DFT results

DFT (r2SCAN) predicts that HfNi5Pt6 in #65 has a Hf 5d orbital occupancy per atom of 3.0, a barycentre of the filled part of the Hf 5d band referenced to the Fermi energy of -3.76 eV, a Ni 3d orbital occupancy per atom of 8.7, a barycentre of the filled part of the Ni 3d band referenced to the Fermi energy of -1.96 eV, a Pt 5d orbital occupancy per atom of 9.0 and a barycentre of the filled part of the Pt 5d band referenced to the Fermi energy of -3.77 eV.
DFT (r2SCAN) gives GdPt2InSi in P4/nmm a Gd 5d orbital occupancy per atom of 2.0, a barycentre of the filled part of the Gd 5d band referenced to the Fermi energy of -2.88 eV, a Gd 4f orbital occupancy per atom of 7.1, a barycentre of the filled part of the Gd 4f band referenced to the Fermi energy of -5.66 eV, a Pt 5d orbital occupancy per atom of 9.0 and a barycentre of the filled part of the Pt 5d band referenced to the Fermi energy of -3.96 eV.
r2SCAN+U predicts that NiPt2F8 in #12 has a Ni 3d orbital occupancy per atom of 8.1, a centre of gravity of the occupied Ni 3d states with respect to the top of the valence band of -2.46 eV, a Pt 5d orbital occupancy per atom of 7.8, a centre of gravity of the occupied Pt 5d states with respect to the top of the valence band of -2.36 eV, a F 2p orbital occupancy per atom of 5.6 and a centre of gravity of the occupied F 2p states with respect to the top of the valence band of -4.09 eV.
r2SCAN+rVV10 predicts that AuSn3As in #12 has an Au 5d orbital occupancy per atom of 9.5, a barycentre of the filled part of the Au 5d band referenced to the Fermi energy of -5.54 eV, a Sn 5s orbital occupancy per atom of 1.6, a barycentre of the filled part of the Sn 5s band referenced to the Fermi energy of -7.15 eV, a Sn 5p orbital occupancy per atom of 2.4 and a barycentre of the filled part of the Sn 5p band referenced to the Fermi energy of -3.35 eV.
r2SCAN+U gives Cr4O3F9 in #1 a Cr 3d orbital occupancy per atom of 3.8, a centre of gravity of the occupied Cr 3d states with respect to the top of the valence band of -3.38 eV, an O 2p orbital occupancy per atom of 4.6, a centre of gravity of the occupied O 2p states with respect to the top of the valence band of -3.55 eV, a F 2p orbital occupancy per atom of 5.6 and a centre of gravity of the occupied F 2p states with respect to the top of the valence band of -4.41 eV.
r2SCAN+rVV10 predicts that Rb3PrBi2S6 in C2/m has a Rb 4p orbital occupancy per atom of 6.0, a centre of gravity of the occupied Rb 4p states with respect to the top of the valence band of -10.30 eV, a Pr 5d orbital occupancy per atom of 1.8, a Bi 6s orbital occupancy per atom of 2.0, a centre of gravity of the occupied Bi 6s states with respect to the top of the valence band of -9.47 eV and a Bi 6p orbital occupancy per atom of 2.1.
DFT (r2SCAN) gives EuRh(PO4)2 in C2/m a P 3p orbital occupancy per atom of 1.0, a barycentre of the filled part of the P 3p band referenced to the Fermi energy of -6.39 eV, an O 2p orbital occupancy per atom of 4.9 and a barycentre of the filled part of the O 2p band referenced to the Fermi energy of -4.25 eV.
DFT (r2SCAN) predicts that MnNi3 in P63/mmc has a Mn 3d orbital occupancy per atom of 5.7, a barycentre of the filled part of the Mn 3d band referenced to the Fermi energy of -2.60 eV, a Ni 3d orbital occupancy per atom of 8.8 and a barycentre of the filled part of the Ni 3d band referenced to the Fermi energy of -2.22 eV.
DFT (r2SCAN) predicts that K2UO2F4 in C2/m has an O 2p orbital occupancy per atom of 4.4, a centre of gravity of the occupied O 2p states with respect to the top of the valence band of -1.76 eV, a F 2p orbital occupancy per atom of 5.5 and a centre of gravity of the occupied F 2p states with respect to the top of the valence band of -2.35 eV.
DFT (r2SCAN) gives Sc3Mn2RhSi3 in #38 a Sc 3d orbital occupancy per atom of 1.9, a barycentre of the filled part of the Sc 3d band referenced to the Fermi energy of -2.18 eV, a Mn 3d orbital occupancy per atom of 5.6, a barycentre of the filled part of the Mn 3d band referenced to the Fermi energy of -3.15 eV, a Rh 4d orbital occupancy per atom of 8.4 and a barycentre of the filled part of the Rh 4d band referenced to the Fermi energy of -3.02 eV.
DFT (r2SCAN) gives Fe3Zn4 in #176 a Fe 3d orbital occupancy per atom of 6.8, a barycentre of the filled part of the Fe 3d band referenced to the Fermi energy of -2.60 eV, a Zn 3d orbital occupancy per atom of 10 and a barycentre of the filled part of the Zn 3d band referenced to the Fermi energy of -7.86 eV.
DFT (r2SCAN) gives Ni4AuZn3 in Pmma a Ni 3d orbital occupancy per atom of 9.0, a barycentre of the filled part of the Ni 3d band referenced to the Fermi energy of -1.51 eV, an Au 5d orbital occupancy per atom of 9.7, a barycentre of the filled part of the Au 5d band referenced to the Fermi energy of -5.20 eV, a Zn 3d orbital occupancy per atom of 10 and a barycentre of the filled part of the Zn 3d band referenced to the Fermi energy of -7.37 eV.
r2SCAN+rVV10 gives ScInS3 in #11 a Sc 3d orbital occupancy per atom of 1.6, an In 5s orbital occupancy per atom of 0.9, a centre of gravity of the occupied In 5s states with respect to the top of the valence band of -6.36 eV, an In 5p orbital occupancy per atom of 1.5, a S 3p orbital occupancy per atom of 4.7 and a centre of gravity of the occupied S 3p states with respect to the top of the valence band of -2.04 eV.
r2SCAN+rVV10 predicts that C12H12Br2CuN2O3 in #2 has a N 2p orbital occupancy per atom of 3.4, a centre of gravity of the occupied N 2p states with respect to the top of the valence band of -5.54 eV, a H 1s orbital occupancy per atom of 0.6, a centre of gravity of the occupied H 1s states with respect to the top of the valence band of -6.38 eV, a Cu 3d orbital occupancy per atom of 9.2 and a centre of gravity of the occupied Cu 3d states with respect to the top of the valence band of -2.46 eV.
r2SCAN+U gives SrMnO3 in #12 a Mn 3d orbital occupancy per atom of 4.8, a centre of gravity of the occupied Mn 3d states with respect to the top of the valence band of -3.51 eV, an O 2p orbital occupancy per atom of 5.0 and a centre of gravity of the occupied O 2p states with respect to the top of the valence band of -2.14 eV.
DFT (r2SCAN) predicts that ZrTa8Nb2 in #12 has a Zr 4d orbital occupancy per atom of 3.2, a barycentre of the filled part of the Zr 4d band referenced to the Fermi energy of -1.54 eV, a Ta 5d orbital occupancy per atom of 4.0, a barycentre of the filled part of the Ta 5d band referenced to the Fermi energy of -1.67 eV, a Nb 4d orbital occupancy per atom of 4.3 and a barycentre of the filled part of the Nb 4d band referenced to the Fermi energy of -1.73 eV.
DFT (r2SCAN) predicts that Y2ScPt3Si4 in #115 has an Y 4d orbital occupancy per atom of 2.1, a barycentre of the filled part of the Y 4d band referenced to the Fermi energy of -2.79 eV, a Sc 3d orbital occupancy per atom of 1.9, a barycentre of the filled part of the Sc 3d band referenced to the Fermi energy of -2.29 eV, a Pt 5d orbital occupancy per atom of 8.9 and a barycentre of the filled part of the Pt 5d band referenced to the Fermi energy of -4.52 eV.
DFT (r2SCAN) gives Li3GaRh2O6 in #12 a Ga 4s orbital occupancy per atom of 0.6, a centre of gravity of the occupied Ga 4s states with respect to the top of the valence band of -6.45 eV, a Ga 4p orbital occupancy per atom of 0.7, a centre of gravity of the occupied Ga 4p states with respect to the top of the valence band of -5.61 eV, a Rh 4d orbital occupancy per atom of 7.4 and a centre of gravity of the occupied Rh 4d states with respect to the top of the valence band of -2.27 eV.
DFT (r2SCAN) predicts that La2Ni4ZnGe3 in P-4m2 has a La 5d orbital occupancy per atom of 2.3, a barycentre of the filled part of the La 5d band referenced to the Fermi energy of -2.73 eV, a La 4f orbital occupancy per atom of 0.2, a barycentre of the filled part of the La 4f band referenced to the Fermi energy of -1.82 eV, a Ni 3d orbital occupancy per atom of 8.9 and a barycentre of the filled part of the Ni 3d band referenced to the Fermi energy of -1.88 eV.
DFT (r2SCAN) predicts that CsRb2PaO4 in C2/m has a Cs 5p orbital occupancy per atom of 5.9, a centre of gravity of the occupied Cs 5p states with respect to the top of the valence band of -7.70 eV, a Rb 4p orbital occupancy per atom of 5.9, a centre of gravity of the occupied Rb 4p states with respect to the top of the valence band of -10.49 eV, a Pa 6d orbital occupancy per atom of 1.7 and a centre of gravity of the occupied Pa 6d states with respect to the top of the valence band of -2.39 eV.
r2SCAN+U gives AlPuF6 in #225 a F 2p orbital occupancy per atom of 5.6 and a centre of gravity of the occupied F 2p states with respect to the top of the valence band of -5.40 eV.
DFT (r2SCAN) predicts that Gd3Ag3Ge2Si in #189 has a Gd 5d orbital occupancy per atom of 2.2, a barycentre of the filled part of the Gd 5d band referenced to the Fermi energy of -2.53 eV, a Gd 4f orbital occupancy per atom of 7.0, a barycentre of the filled part of the Gd 4f band referenced to the Fermi energy of -5.43 eV, an Ag 4d orbital occupancy per atom of 9.7 and a barycentre of the filled part of the Ag 4d band referenced to the Fermi energy of -5.16 eV.
r2SCAN+rVV10 predicts that C14H14ClN3O in #2 has a N 2p orbital occupancy per atom of 3.7, a centre of gravity of the occupied N 2p states with respect to the top of the valence band of -5.03 eV, a Cl 3p orbital occupancy per atom of 5.1 and a centre of gravity of the occupied Cl 3p states with respect to the top of the valence band of -3.67 eV.
r2SCAN+rVV10 gives Pa2Se4Br in #46 a Pa 6d orbital occupancy per atom of 2.6, a Pa 5f orbital occupancy per atom of 1.7, a barycentre of the filled part of the Pa 5f band referenced to the Fermi energy of -1.94 eV, a Se 4p orbital occupancy per atom of 4.2, a barycentre of the filled part of the Se 4p band referenced to the Fermi energy of -3.16 eV and a Br 4p orbital occupancy per atom of 5.1.
r2SCAN+rVV10 predicts that Hg3TiO2F6 in R-3m has a F 2p orbital occupancy per atom of 5.6 and a centre of gravity of the occupied F 2p states with respect to the top of the valence band of -4.28 eV.
DFT (r2SCAN) predicts that InIrO4 in #13 has an In 5s orbital occupancy per atom of 0.5, a barycentre of the filled part of the In 5s band referenced to the Fermi energy of -6.26 eV, an In 5p orbital occupancy per atom of 0.7, a barycentre of the filled part of the In 5p band referenced to the Fermi energy of -4.97 eV, an Ir 5d orbital occupancy per atom of 6.4 and a barycentre of the filled part of the Ir 5d band referenced to the Fermi energy of -4.31 eV.
r2SCAN+U gives CuHgPuO5 in C2/c a Cu 3d orbital occupancy per atom of 9.2, a centre of gravity of the occupied Cu 3d states with respect to the top of the valence band of -3.96 eV, a Hg 5d orbital occupancy per atom of 9.7, a centre of gravity of the occupied Hg 5d states with respect to the top of the valence band of -5.94 eV, a Pu 6d orbital occupancy per atom of 1.6 and a centre of gravity of the occupied Pu 6d states with respect to the top of the valence band of -4.10 eV.
DFT (r2SCAN) predicts that Sc2Mn2Ni15 in #166 has a Sc 3d orbital occupancy per atom of 1.8, a barycentre of the filled part of the Sc 3d band referenced to the Fermi energy of -2.48 eV, a Mn 3d orbital occupancy per atom of 5.6, a barycentre of the filled part of the Mn 3d band referenced to the Fermi energy of -2.93 eV, a Ni 3d orbital occupancy per atom of 8.8 and a barycentre of the filled part of the Ni 3d band referenced to the Fermi energy of -2.17 eV.
DFT (r2SCAN) gives RbCuPdSe5 in P21/m a Se 4p orbital occupancy per atom of 4.4 and a centre of gravity of the occupied Se 4p states with respect to the top of the valence band of -3.23 eV.
DFT (r2SCAN) predicts that CaNi4As3 in #123 has a Ni 3d orbital occupancy per atom of 8.9, a barycentre of the filled part of the Ni 3d band referenced to the Fermi energy of -2.06 eV, an As 4s orbital occupancy per atom of 1.7, a barycentre of the filled part of the As 4s band referenced to the Fermi energy of -12.32 eV, an As 4p orbital occupancy per atom of 4.0 and a barycentre of the filled part of the As 4p band referenced to the Fermi energy of -4.66 eV.
DFT (r2SCAN) predicts that Ca2Pd6B in #123 has a Pd 4d orbital occupancy per atom of 9.4, a barycentre of the filled part of the Pd 4d band referenced to the Fermi energy of -2.84 eV, a B 2p orbital occupancy per atom of 2.4 and a barycentre of the filled part of the B 2p band referenced to the Fermi energy of -4.58 eV.
DFT (r2SCAN) gives Ba2Pt3CuGe4 in P-4m2 a Ge 4s orbital occupancy per atom of 1.6, a barycentre of the filled part of the Ge 4s band referenced to the Fermi energy of -8.57 eV, a Ge 4p orbital occupancy per atom of 3.1 and a barycentre of the filled part of the Ge 4p band referenced to the Fermi energy of -3.16 eV.